Computed values

- Nb<sub>2</sub>W<sub>4</sub>Mo<sub>3</sub> (#164): PBEsol unit cell volume (Z = 1) 143.3 Å³
- HfNi<sub>5</sub>Pt<sub>6</sub> (#65): r2SCAN unit cell volume (24 atoms) 331.7 Å³
- Zn2STe (R3m): PBEsol conventional cell volume (hexagonal axes) 281.6 Å³, number of formula units Z 3
- HgCdSBr (Cmmm): optB86b-vdW unit cell volume (32 atoms) 867.8 Å³, volume per atom 27.12 Å³
- TiZn (#65): optB88-vdW unit cell volume 61.63 Å³, number of atoms in the cell 4
- B2 rhodium aluminide (#221): PBE unit cell volume 27.04 Å³, number of formula units Z 1
- LiFe(CO<sub>3</sub>)(SO<sub>4</sub>) (#4): r²SCAN+U cell volume 317.9 Å³, number of atoms in the cell 22, volume per atom 14.45 Å³
- CdZnS<sub>2</sub> (#156): PET-OMAD-S (machine-learned potential) cell volume 87.59 Å³, number of formula units Z 1
- PZO (#99): r2SCAN cell volume V (5 atoms) 73.15 Å³, volume per atom 14.63 Å³
- NaCaSbO<sub>4</sub> (#26): r2SCAN cell volume V 177.5 Å³, number of formula units Z 2
- MgCd<sub>3</sub>Zn<sub>2</sub>Te<sub>5</sub>Se (#8): HSE06 cell volume V 763.1 Å³, number of formula units Z 2, volume per atom 31.80 Å³
- Mg<sub>2</sub>Y<sub>6</sub>N (#225): rMS-RPBEl conventional cell volume (36 atoms) 987.0 Å³, volume per atom 27.42 Å³